First-principles data

| Formula | Space group | System | Theory | Remark | Result |
|---|---|---|---|---|---|
| Mg2ZnWN4 | I-42m, tetragonal | electron carriers | r2SCAN with spin–orbit coupling | - | peak τ-scaled power factor σS²/τ at 300 K 5.4 ×10¹⁰ W/(m K² s); peak τ-scaled power factor σS²/τ at 600 K 14 ×10¹⁰ W/(m K² s); peak τ-scaled power factor σS²/τ at 900 K 25 ×10¹⁰ W/(m K² s) |
| K2ThW3O12 | R-3m | - | r2SCAN | - | valence-band hole effective mass within the ab plane 3.3 mₑ; c-axis hole mass mh,c 1.3 mₑ |
| CaLa6Te8 | I4/mmm, tetragonal | neutral calcium self-interstitial, 30-atom simulation cell, with respect to the elemental phases | r2SCAN+SOC | doubtful: it includes the strain energy of another functional's geometry | E_f -1.3 eV |
| ScZrSnN | P63mc, hexagonal | with the lattice vectors of ScTiSnN | PBEsol | - | ρph(300 K) in the ab plane 12.29 μΩ·cm; c-axis electron-phonon resistivity at 300 K 23.68 μΩ·cm; λe-ph 0.295; electronic mean free path at T = 300 K 10.71 nm |
| Pd2Cl5F3 | Cm, monoclinic | - | r2SCAN+SOC | - | E_f -0.8 eV/atom |
| (110) ZnGa2SnN4 surface | Pc, monoclinic | - | r2SCAN | may be polar | surface energy σ 1.7 J/m^2 |
| In3SbTe2 | Immm, orthorhombic | - | r2SCAN+rVV10 | - | number of electrons in occupied 5s states per In atom 1.4; centroid of the occupied In 5s PDOS (EF = 0) -5.03 eV; number of electrons in occupied 5p states per In atom 1.6; number of electrons in occupied 5s states per Sb atom 1.5; centroid of the occupied Sb 5s PDOS (EF = 0) -9.22 eV; number of electrons in occupied 5p states per Sb atom 3.5 |
| CaCrNpO6 | C2/c | - | r2SCAN | - | electron effective mass along the b axis 4.8 mₑ; electron effective mass m* along a direction tilted 25° from the reciprocal axis a* 7.9 mₑ; effective electron mass at 3° to the [10−1] direction 29 mₑ |
| InNb(PO4)2(SO4) | Cc, monoclinic | - | r2SCAN | - | mean atoms-in-molecules (AIM) basin volume for In 11.3 Å3; mean atoms-in-molecules (AIM) basin volume for Nb 9.1 Å3; mean atoms-in-molecules (AIM) basin volume for P 2.8 Å3; mean atoms-in-molecules (AIM) basin volume for S 3.4 Å3; mean atoms-in-molecules (AIM) basin volume for O 16.5 Å3 |
| SnPbSi4CGe5 | R3 | +2.4% biaxial strain in the (0001) plane, other dimensions held | PET-MAD-S 1.6 (machine-learned potential) | - | E_strained − E_unstrained 12.46 meV per atom; half-trace of the in-plane stress tensor (compression negative) 3.677 GPa |
| Gd3Mn2C6 | P63/m, hexagonal | - | r2SCAN | - | Gd-5d N(EF) per eV per Gd atom 0.23; Gd-4f N(EF) per eV per Gd atom 0.030; Mn-3d N(EF) per eV per Mn atom 0.39; C-2p N(EF) per eV per C atom 0.11 |
| WSnSeS3 | - | isolated sheet | HSE06 | doubtful | WF 5.8 eV |